Simulation summary

With r2SCAN, we obtain for U₄Te₃O₄ (I4/mmm, tetragonal) a net magnetic moment of 10.00 μB per formula unit. Calculations on ZnMnFe4O8 (F-43m) with r2SCAN yield a total spin moment per formula unit of 15.00 μB. Calculations on Na₃AlSe₃ (P2₁/c, monoclinic) with r2SCAN+rVV10 yield a total spin moment of 0.00 μB per formula unit. Calculations on orthorhombic YFeO3 (Pnma) with PBEsol (remark: other calculations of this phase find no net moment) yield a total magnetic moment per formula unit of 2.79 μB. With r2SCAN, we obtain for TlTiSbO₆ (P312, trigonal) a magnetic moment per formula unit of 0.00 μB. Calculations on radium dichloride (Fm3̄m, cubic) with r2SCAN+rVV10 yield a magnetic moment of 0.00 μB/formula unit. Calculations on potassium tetrabromomercurate(II) (Pbam, orthorhombic) with r2SCAN+rVV10 yield a magnetic moment per formula unit of 0.00 μB. Calculations on Ti₄Cr₂AlC₅ (P6₃/mmc, hexagonal) with r2SCAN (remark: the magnetic order is undecided) yield a net moment per formula unit of 4.10 μB.